formula	symmetry	functional	plasma frequency [eV]	rms Fermi velocity [×10⁵ m/s]	resistivity times mean free path [×10⁻¹⁶ Ω m²]	lowest plasma frequency [eV]	highest plasma frequency [eV]	resistivity times mean free path along best axis [×10⁻¹⁶ Ω m²]
Ga3Al	Cmmm	DFT-r2SCAN	11.81	15.7	5.83	11.49	12.31	5.41